GaVO4 (#63) by r²SCAN => constant-volume heat capacity at 50 K 10.8 J/(mol K), constant-volume heat capacity at 100 K 39.0 J/(mol K), constant-volume heat capacity at 200 K 83.4 J/(mol K), constant-volume heat capacity at 298 K 106.8 J/(mol K), constant-volume heat capacity at 600 K 135.0 J/(mol K), constant-volume heat capacity at 1000 K 144.0 J/(mol K)
rutile VO2, at a pressure of 4.5 GPa by PBEsol+DMFT => electronic specific heat coefficient 18.759 mJ/(mol K²)
Ba2Pt4CuSb3 (P-4m2) by r²SCAN => E_hull 26 meV per atom, crystal binding energy relative to isolated atoms 4.63 eV atom⁻¹, N(EF) 0.42 per eV per atom, bare Sommerfeld coefficient 10.0 mJ/(mol K²), crystallographic density Dx 10.65 g/cc, ΔHf (incl. SOC) -0.766 eV atom⁻¹
Hf6AlN (#148) by r²SCAN => E_hull 102 meV per atom, crystal binding energy relative to isolated atoms 6.38 eV atom⁻¹, N(EF) 0.76 per eV per atom, bare Sommerfeld coefficient 14.40 mJ/(mol K²), crystallographic density Dx 12.09 g/cc, ΔHf (incl. SOC) -0.562 eV atom⁻¹
LiSmSn (#186) by r²SCAN (remark: 4f levels left out) => E_hull 0.0 meV per atom, N(EF) 0.17 per eV per atom, bare Sommerfeld coefficient 1.20 mJ/(mol K²), crystallographic density Dx 6.27 g/cc, ΔHf (incl. SOC) -0.773 eV atom⁻¹
Ag2MnAlTe4 (#82) by r2SCAN+rVV10 => vibrational entropy S_vib at T = 50 K 77.6 J/(mol K), vibrational entropy S_vib at T = 100 K 162.4 J/(mol K), vibrational entropy S_vib at T = 200 K 278.4 J/(mol K), vibrational entropy S_vib at T = 298 K 353.6 J/(mol K), vibrational entropy S_vib at T = 600 K 489.6 J/(mol K), vibrational entropy S_vib at T = 1000 K 591.2 J/(mol K)
Sc11Ru4 (Fm-3m) by r²SCAN => E_hull 0.0 meV per atom, crystal binding energy relative to isolated atoms 5.04 eV atom⁻¹, N(EF) 0.45 per eV per atom, bare Sommerfeld coefficient 16.1 mJ/(mol K²), crystallographic density Dx 5.03 g/cc
cubic antiperovskite Sr3SiO (Pm-3m) by r2SCAN+rVV10 => E_hull 12 meV per atom, crystal binding energy relative to isolated atoms 4.22 eV atom⁻¹, N(EF) 0.004 per eV per atom, bare Sommerfeld coefficient 0.040 mJ/(mol K²), crystallographic density Dx 4.04 g/cc
Cu-substituted Pd2Sn (6 of 16 Pd sites) by r²SCAN (remark: it fails the test of stability) => ΔV/V on formation from the elements -10.99 %, formation enthalpy -0.3398 eV/atom, energy relative to the lowest-energy decomposition products 0.0921 eV/atom
Th2Zn17-type Sm2Fe15Al2 by r2SCAN, quasi-harmonic to first order, at constant pressure, with the electrons' part, if any => constant-pressure heat capacity Cp at room temperature computed with the r2SCAN functional 456 J/(mol K)
Sc3Sn2 (#127) by r²SCAN => E_hull 111 meV per atom, crystal binding energy relative to isolated atoms 4.36 eV atom⁻¹, N(EF) 0.96 per eV per atom, bare Sommerfeld coefficient 11.35 mJ/(mol K²), crystallographic density Dx 5.19 g/cc, ΔHf (incl. SOC) -0.636 eV atom⁻¹
wurtz-stannite Li2CdGeS4 by r²SCAN => vibrational entropy S_vib at T = 50 K 25.6 J/(mol K), vibrational entropy S_vib at T = 100 K 70.4 J/(mol K), vibrational entropy S_vib at T = 200 K 154.4 J/(mol K), vibrational entropy S_vib at T = 298 K 219.2 J/(mol K), vibrational entropy S_vib at T = 600 K 348.8 J/(mol K), vibrational entropy S_vib at T = 1000 K 448.8 J/(mol K)
VWMo (#8) by r²SCAN => E_hull 7 meV per atom, crystal binding energy relative to isolated atoms 6.20 eV atom⁻¹, N(EF) 0.49 per eV per atom, bare Sommerfeld coefficient 3.51 mJ/(mol K²), crystallographic density Dx 12.3 g/cc, ΔHf (incl. SOC) -0.101 eV atom⁻¹
Ba3Sr3Ag2Zn (#38) by r²SCAN => E_hull 91 meV per atom, crystal binding energy relative to isolated atoms 2.17 eV atom⁻¹, N(EF) 0.83 per eV per atom, bare Sommerfeld coefficient 17.64 mJ/(mol K²), crystallographic density Dx 4.38 g/cc
W76Al18Nb6 metallic glass by r²SCAN (remark: a learned potential made the glass; some cells are partly ordered) => N(EF) 0.59 per eV per atom, bare Sommerfeld coefficient 1.7 ×10⁻⁴ k_B/K per atom
V4AlSn (#123) by r²SCAN => crystal binding energy relative to isolated atoms 4.44 eV atom⁻¹, N(EF) 0.93 per eV per atom, bare Sommerfeld coefficient 13.20 mJ/(mol K²), crystallographic density Dx 6.30 g/cc, ΔHf (incl. SOC) -0.182 eV atom⁻¹
Hf5Fe4Ni (#123) by r²SCAN => E_hull 65 meV per atom, crystal binding energy relative to isolated atoms 5.70 eV atom⁻¹, N(EF) 0.43 per eV per atom, bare Sommerfeld coefficient 10.1 mJ/(mol K²), crystallographic density Dx 12.53 g/cc, ΔHf (incl. SOC) -0.200 eV atom⁻¹
T2-phase Ta5GeB2 by r²SCAN => vibrational entropy S_vib at T = 50 K 12.8 J/(mol K), vibrational entropy S_vib at T = 100 K 56.8 J/(mol K), vibrational entropy S_vib at T = 200 K 142.4 J/(mol K), vibrational entropy S_vib at T = 298 K 206.4 J/(mol K), vibrational entropy S_vib at T = 600 K 334.4 J/(mol K), vibrational entropy S_vib at T = 1000 K 433.6 J/(mol K)
Ca3SnBi4 (#31) by r2SCAN+rVV10 => E_hull 56 meV per atom, crystal binding energy relative to isolated atoms 3.19 eV atom⁻¹, N(EF) 0.35 per eV per atom, bare Sommerfeld coefficient 6.64 mJ/(mol K²), crystallographic density Dx 7.37 g/cc, ΔHf (incl. SOC) -0.658 eV atom⁻¹
Nb3C2 (#164) by r²SCAN => E_hull 37 meV per atom, crystal binding energy relative to isolated atoms 7.52 eV atom⁻¹, N(EF) 0.35 per eV per atom, bare Sommerfeld coefficient 4.15 mJ/(mol K²), crystallographic density Dx 7.74 g/cc
LuZrTi2P2 (I4mm) by PBEsol+DMFT => electronic specific heat coefficient 12.876 mJ/(mol K²)
TiNb2Te6 (C2/m) by r2SCAN+rVV10 => E_hull 23 meV per atom, crystal binding energy relative to isolated atoms 4.34 eV atom⁻¹, N(EF) 0.50 per eV per atom, bare Sommerfeld coefficient 10.62 mJ/(mol K²), crystallographic density Dx 6.76 g/cc, ΔHf (incl. SOC) -0.615 eV atom⁻¹
Ag3CuTeS (P21) by a learned potential, quasi-harmonic to first order, at constant pressure, on a structure that the potential relaxed and DFT didn't => heat capacity at constant pressure at 300 K by a learned potential 150.0 J/(mol K)
Zr3TiVAg (#139) by PBEsol+DMFT => electronic specific heat coefficient 26.964 mJ/(mol K²)
Ru2WSi (#123) by r²SCAN => E_hull 0.0 meV per atom, crystal binding energy relative to isolated atoms 6.67 eV atom⁻¹, N(EF) 0.50 per eV per atom, bare Sommerfeld coefficient 4.68 mJ/(mol K²), crystallographic density Dx 12.77 g/cc, ΔHf (incl. SOC) -0.357 eV atom⁻¹
LaMgPd2Ge2 (#164) by r²SCAN => E_hull 13 meV per atom, crystal binding energy relative to isolated atoms 4.42 eV atom⁻¹, N(EF) 0.50 per eV per atom, bare Sommerfeld coefficient 7.02 mJ/(mol K²), crystallographic density Dx 7.40 g/cc
Sc5Co2In2Ga (#127) by r²SCAN => E_hull 119 meV per atom, crystal binding energy relative to isolated atoms 4.12 eV atom⁻¹, N(EF) 0.57 per eV per atom, bare Sommerfeld coefficient 13.4 mJ/(mol K²), crystallographic density Dx 5.48 g/cc
Fe6GaSi (#123) by r²SCAN => E_hull 35 meV per atom, crystal binding energy relative to isolated atoms 4.57 eV atom⁻¹, N(EF) 0.59 per eV per atom, bare Sommerfeld coefficient 11.04 mJ/(mol K²), crystallographic density Dx 7.65 g/cc
Mg5Au (#63) by r²SCAN => E_hull 62 meV per atom, crystal binding energy relative to isolated atoms 2.22 eV atom⁻¹, N(EF) 0.37 per eV per atom, bare Sommerfeld coefficient 5.16 mJ/(mol K²), crystallographic density Dx 4.15 g/cc, ΔHf (incl. SOC) -0.236 eV atom⁻¹
ZrTaNb2 (#225) by PBEsol+DMFT => electronic specific heat coefficient 18.912 mJ/(mol K²)
Cu2GaSe2S (#9) by r²SCAN => E_hull 7 meV per atom, crystal binding energy relative to isolated atoms 3.60 eV atom⁻¹, N(EF) 0.49 per eV per atom, bare Sommerfeld coefficient 7.02 mJ/(mol K²), crystallographic density Dx 5.31 g/cc
EuNpO4 (#166) by r²SCAN => E_hull 0.0 meV per atom, crystal binding energy relative to isolated atoms 6.37 eV atom⁻¹, N(EF) 0.49 per eV per atom, bare Sommerfeld coefficient 6.90 mJ/(mol K²), crystallographic density Dx 9.57 g/cc, ΔHf (incl. SOC) -3.415 eV atom⁻¹